Calculated properties

| Compound | Space group | Functional | Result |
|---|---|---|---|
| rhombohedral As2 Fe12 Ge3 | R32, rhombohedral | DFT-r2SCAN | average Bader charge of Fe 0.26 e; average Bader charge of Ge -0.49 e; average Bader charge of As -0.80 e |
| Zr3GaCN | P-3m1 | DFT-r2SCAN | average Bader charge of Zr 1.74 e; average Bader charge of Ga -1.13 e; average Bader charge of C -2.11 e; average Bader charge of N -1.97 e |
| Ba2CdZnAs2F2 | P-4m2 | DFT-r2SCAN | average Bader charge of Ba 1.57 e; average Bader charge of Cd 0.45 e; average Bader charge of Zn 0.49 e; average Bader charge of As -1.18 e; average Bader charge of F -0.86 e |
| monoclinic Mo1 Nb8 V2 | C2/m, monoclinic | DFT-r2SCAN | average Bader charge of Nb 0.03 e; average Bader charge of V 0.23 e; average Bader charge of Mo -0.73 e |
| In5Te | Cmmm | DFT-r2SCAN | average Bader charge of In 0.15 e; average Bader charge of Te -0.75 e |
| orthorhombic Al6 Cu5 Zr3 | Pmmn, orthorhombic | DFT-r2SCAN | average Bader charge of Zr 1.42 e; average Bader charge of Cu -1.99 e; average Bader charge of Al 0.95 e |
| Sr2GaSbSe5 | Cmc21 | r2SCAN+rVV10 | average Bader charge of Sr 1.52 e; average Bader charge of Ga 1.03 e; average Bader charge of Sb 1.06 e; average Bader charge of Se -1.03 e |
| orthorhombic ordered Ta0.5Nb0.5Ni2Ir | Amm2, orthorhombic | DFT-r2SCAN | average Bader charge of Ta 1.53 e; average Bader charge of Nb 1.47 e; average Bader charge of Ni -0.25 e; average Bader charge of Ir -1.00 e |
| monoclinic Pt5 Sb2 | C2/c, monoclinic | DFT-r2SCAN | average Bader charge of Pt -0.38 e; average Bader charge of Sb 0.95 e |
| monoclinic Au2 Cu1 K1 S2 | C2/m, monoclinic | r2SCAN+rVV10 | average Bader charge of K 0.85 e; average Bader charge of Cu 0.43 e; average Bader charge of Au -0.04 e; average Bader charge of S -0.60 e |
| monoclinic H8 N2 S5 | P21/c, monoclinic | r2SCAN+rVV10 | average Bader charge of N -1.18 e; average Bader charge of H 0.48 e; average Bader charge of S -0.29 e |
| rhombohedral Mn2 Ni1 O24 P6 Ti3 | R3, rhombohedral | r2SCAN+U | average Bader charge of Ni 1.47 e; average Bader charge of Mn 1.64 e; average Bader charge of Ti 2.49 e; average Bader charge of P 3.90 e; average Bader charge of O -1.48 e |
| monoclinic Ga1 Hf2 Zn2 | C2/m, monoclinic | DFT-r2SCAN | average Bader charge of Hf 1.36 e; average Bader charge of Zn -0.95 e; average Bader charge of Ga -0.84 e |
| tetragonal Ge2 N1 Y4 | I4/mmm, tetragonal | DFT-r2SCAN | average Bader charge of Y 1.66 e; average Bader charge of Ge -2.31 e; average Bader charge of N -2.01 e |
| orthorhombic B6 Nb2 V3 | Cmmm, orthorhombic | DFT-r2SCAN | average Bader charge of Nb 1.11 e; average Bader charge of V 1.12 e; average Bader charge of B -0.93 e |
| tetragonal Mg1 Pt6 Sc1 | P4/mmm, tetragonal | DFT-r2SCAN | average Bader charge of Sc 1.71 e; average Bader charge of Mg 1.66 e; average Bader charge of Pt -0.56 e |